First-principles data

We ran HSE on YAl (#63) (remark: doubtful: it relaxed to a cell whose proportions differ from the given one's by over 8%) and found that its unit cell volume is 200.3 Å³ and its number of formula units Z is 4. When Mo2O3 (#167) is calculated with r2SCAN+U, the unit cell volume (hexagonal axes, 30 atoms) is 361.2 Å³ and the volume per atom is 12.04 Å³. We ran r2SCAN+rVV10 on NaLiAuBi (#59) and found that its unit cell volume (Z = 4) is 374.1 Å³. When Ba2Nb2O7 (#12) is calculated with HSE, the unit cell volume (22 atoms) is 450.3 Å³ and the volume per atom is 20.47 Å³. We ran GFN1-xTB (tight binding) on Co3Ni2Si10 (C2/m) and found that its unit cell volume is 420.9 Å³ and its number of formula units Z is 2. When Mn3Se2S (#63) is calculated with r2SCAN+rVV10, the unit cell volume is 445.2 Å³, the number of atoms in the cell is 24 and the volume per atom is 18.55 Å³. We ran r²SCAN on FrCuCoS2 (I-4m2) and found that its unit cell volume is 227.3 Å³ and its number of formula units Z is 2. When YInN2 (#166) is calculated with MACE-MPA-0 (machine-learned potential), the unit cell volume (hexagonal axes) is 166.6 Å³ and the number of formula units Z is 3.